Computed values

1. CaF<sub>2</sub> [Fm-3m], vacancy on the calcium sublattice (VCa): HSE (remark: the host may rearrange around v_Ca(0)) total spin moment for q = 0 0 μ_B
2. 4H-CSi, sulfur-beryllium pair (SC–BeSi): HSE total spin moment for q = +1 1 μ_B, total spin moment for q = 0 0 μ_B
3. m-O<sub>2</sub>Zr, vacancy-titanium pair (VO–TiZr): HSE total spin moment for q = +3 1 μ_B, total spin moment for q = +2 0 μ_B, total spin moment for q = +1 1 μ_B, total spin moment for q = 0 2 μ_B, total spin moment for q = -1 1 μ_B
4. β-Si3N4 [P63/m], C on N's site next to Ti on Si's site: HSE total spin moment for q = +1 0 μ_B, total spin moment for q = 0 1 μ_B, total spin moment for q = -1 0 μ_B, total spin moment for q = -2 1 μ_B
5. GaN, vacancy-indium pair (VGa–InGa): HSE (remark: In_Ga–v_Ga can rearrange into a lower defect) total spin moment for q = -1 2 μ_B, total spin moment for q = -2 1 μ_B, total spin moment for q = -3 0 μ_B
6. baddeleyite-type HfO<sub>2</sub>, sulfur-nitrogen pair (SO–NO): HSE (remark: N_O–S_O(+7) has rearranged away from the named sites; N_O–S_O(+7) may not be converged; a level of N_O–S_O may be missing) total spin moment for q = +7 0 μ_B
7. monoclinic Ga<sub>2</sub>O<sub>3</sub>, hafnium-carbon pair (HfGa–CO): HSE (remark: C_O–Hf_Ga(+5) may not be converged; the host may rearrange around C_O–Hf_Ga(+5)) total spin moment for q = +5 0 μ_B
8. diamond-cubic Ge [Fd-3m], Al on Ge's site next to C on Ge's site: HSE total spin moment for q = -1 0 μ_B
9. alpha-Al2O3 [R-3c], C on Al's site next to Ca on Al's site: HSE (remark: C_Al–Ca_Al(-6) can rearrange into a lower defect; C_Al–Ca_Al(-6) has rearranged away from the named sites; the host may rearrange around C_Al–Ca_Al(-6); C_Al–Ca_Al(-6) may not be converged) total spin moment for q = -6 0 μ_B
10. α-quartz O<sub>2</sub>Si, vacancy-vacancy pair (VSi–VO): HSE (remark: a lower state of v_O–v_Si(+2) may be missing; v_O–v_Si(+2) may not be converged) total spin moment for q = +2 0 μ_B